| formula | space group | method | result |
|---|---|---|---|
| TiSnTe4 | P2/m | r2SCAN+rVV10 | volume of the unit cell (6 atoms) 183.4 Å³ |
| VWCAs | R3m | PET-OMAD-S (machine-learned potential) | conventional cell volume (hexagonal axes) 150.4 Å³; number of atoms in the cell 12 |
| Sc3BiO4Se2 | Amm2 | MACE-MPA-0 (machine-learned potential) | cell volume V (20 atoms) 322.8 Å³ |
| Nb3AlC2 | P63/mmc | PBEsol | volume of the unit cell 158.4 Å³; number of atoms in the cell 12 |
| rock-salt HgS | Fm-3m | PBE | volume of the conventional unit cell (8 atoms) 173.7 Å³ |
| LiIn | R-3m | PET-MAD-S 1.6 (machine-learned potential) | cell volume V (hexagonal axes) 125.9 Å³; number of atoms in the cell 6 |
| Heusler ZrNi₂In | - | r2SCAN | conventional cell volume 246.3 Å³; number of atoms in the cell 16 |
| CdZn2HgSTe3 | Amm2 | PET-OMat-S (machine-learned potential) | unit cell volume 485.6 Å³; number of formula units Z 2; volume per atom 30.35 Å³ |
| AgCuZnSnTe4 | I-4 | r2SCAN+rVV10 | unit cell volume 477.1 Å³; number of atoms in the cell 16; volume per atom 29.82 Å³ |
| Ti-Ir-In compound TiIr₂In | P4/mmm | TPSS | cell volume V (4 atoms) 63.37 Å³ |
| Ga₂AlN₂P | Cm | HISS+SOC | unit cell volume (Z = 2) 160.4 Å³ |
| InSc₄N₅ (indium scandium nitride) | R-3m | PET-OMAD-S (machine-learned potential) | unit cell volume (hexagonal axes) 342.8 Å³; number of formula units Z 3 |
| Ru2Al3 | I4/mmm | PET-OMAD-S (machine-learned potential) | conventional cell volume (10 atoms) 134.3 Å³ |
| Hf-Pb compound HfPb₂ | P4/nmm | SevenNet-l3i5 (machine-learned potential) | unit-cell volume 163.6 Å³; number of atoms in the cell 6 |
| K₂ScV₃F₁₂ (potassium scandium vanadium fluoride) | R-3m | r2SCAN+U | unit-cell volume (hexagonal axes) 873.7 Å³; number of atoms in the cell 54 |
| δ-hafnium mononitride | - | PBEsol | conventional cell volume 90.54 Å³; number of formula units Z 4; volume per atom 11.32 Å³ |
| TiNbCN | R3m | PBE | unit cell volume (hexagonal axes, 12 atoms) 125.8 Å³ |
| W-Ag compound WAg₁₂ | Im-3 | SevenNet-l3i5 (machine-learned potential) | unit cell volume (26 atoms) 493.5 Å³ |
| Cs-K-Pd-Au compound Cs₂KPdAu | P6₃/mmc | PBE | volume of the unit cell (Z = 2) 428.2 Å³; volume per atom 42.82 Å³ |
| Pd₄Ni₄Sn₃Ge (palladium nickel tin germanide) | Cm | r2SCAN | volume of the unit cell (24 atoms) 365.0 Å³ |
| CsCuO₂ (cesium copper oxide) | Cmcm | r2SCAN | unit cell volume 350.7 Å³; number of atoms in the cell 16 |
| BaSrPI | R3m | PBE | unit cell volume (hexagonal axes, 12 atoms) 458.8 Å³ |
| 1T-NiTe2 | P-3m1 | BLYP | conventional cell volume (3 atoms) 80.64 Å³ |
| Ta-Al compound TaAl | P4/mmm | PET-OMAD-S (machine-learned potential) | unit cell volume 32.62 Å³; number of formula units Z 1 |
| rutile niobium dioxide | P4₂/mnm | LDA | cell volume V 68.64 Å³; number of atoms in the cell 6 |
| Ta-Pd-Zn compound Ta₂Pd₉Zn | P4/mmm | r2SCAN | unit cell volume (Z = 1) 180.0 Å³ |
| PZT 50/50 | P4/mmm | SevenNet-l3i5 (machine-learned potential) | conventional cell volume (10 atoms) 138.0 Å³ |
| Y₃LuO₆ (yttrium lutetium oxide) | R3 | MACE-MPA-0 (machine-learned potential) | conventional cell volume (hexagonal axes, 30 atoms) 437.6 Å³ |
| NaGaAs (sodium gallium arsenide) | C2/m | PBEsol | unit cell volume 276.2 Å³; number of atoms in the cell 12 |
| TiHfCN | I-4m2 | HSE06 | cell volume 175.2 Å³; number of formula units Z 4 |
| GeO | Pmn21 | r2SCAN+rVV10 | volume of the unit cell 61.04 Å³; number of atoms in the cell 4 |
| K₂Ag₄S₃ (potassium silver sulfide) | C2/m | PET-OMAD-S (machine-learned potential) | cell volume V (Z = 4) 791.5 Å³ |